| formula | space group | theory | result |
|---|---|---|---|
| Pd2Cu3Zn3 | Pmmm | r²SCAN | states at the Fermi level per eV per atom of its element (Pd 4d) 0.23; states at the Fermi level per eV per atom of its element (Cu 3d) 0.10; states at the Fermi level per eV per atom of its element (Zn 3d) 0.008 |
| InNbSeS | P3m1 | r²SCAN | states at the Fermi level per eV per atom of its element (In 5s) 0.19; states at the Fermi level per eV per atom of its element (In 5p) 0.18; states at the Fermi level per eV per atom of its element (Nb 4d) 0.80; states at the Fermi level per eV per atom of its element (Se 4p) 0.14; states at the Fermi level per eV per atom of its element (S 3p) 0.16 |